Calculated properties

Formula & Space group & System & Functional & Result \\
\hline
wurtzite CuI & P6$_{3}$mc & (11-20) facet, top layer CuI, then CuI & r²SCAN+rVV10 & outward relaxation of surface Cu atoms relative to the slab center -0.77 Å; outward relaxation of surface I atoms relative to the slab center 0.14 Å \\
B2 CsCl & - & (321) facet, top layer CsCl, then CsCl & r²SCAN+rVV10 & outward relaxation of surface Cs atoms relative to the slab center -0.01 Å; outward relaxation of surface Cl atoms relative to the slab center -0.01 Å \\
TlAlI$_{4}$ & P2$_{1}$/c & (010) facet, top layer I (out of AlI$_{2}$), then I, AlI (out of AlI$_{2}$) and I & r²SCAN+rVV10 & outward relaxation of surface I atoms relative to the slab center -0.07 Å \\
ZnH$_{2}$Se$_{2}$O$_{8}$ & P2$_{1}$/c & (001) facet, top layer O, then H, O (out of SeO), Se (out of SeO), O and O & r2SCAN & outward relaxation of surface O atoms relative to the slab center -0.24 Å \\